Formula  Space group  Case  Method  Remark  Result
ZnCo<sub>6</sub>Sc<sub>12</sub>  Im-3  -  r2SCAN  -  mean Bader basin volume (Sc) 13.9 Å³; mean Bader basin volume (Co) 23.8 Å³; mean Bader basin volume (Zn) 36.3 Å³
Sr2GeTe2S2  P21/m  holes  r²SCAN + SOC  The undoped crystal's own electrons and holes change the coefficient by 10 μV/K or more up to 10¹⁸ per cm³ at 600 K and up to 10¹⁹ at 900 K, and the second set's often at heavier doping and lower temperature too. Those values hang on the gap, and on giving electrons and holes the same relaxation time. r2SCAN usually makes a gap too narrow. HSE06 gives these bands a gap of 0.99 eV  Seebeck coefficient at 600 K (doping 1e+18 per cm³) 490 μV/K; Seebeck coefficient at 600 K (doping 1e+19 per cm³) 314 μV/K; Seebeck coefficient at 600 K (doping 1e+20 per cm³) 142 μV/K
ZrIr<sub>3</sub>(100) (Pm-3m)/Sr<sub>3</sub>Ti<sub>2</sub>O<sub>7</sub>(001) (I4/mmm) junction  -  -  r²SCAN+rVV10  this method failed a lab check: work of separation  work of separation 2.44 J/m²
Zn<sub>3</sub>CaO<sub>4</sub>  Amm2  -  r2SCAN  -  r2SCAN gap without the coupling 1.68 eV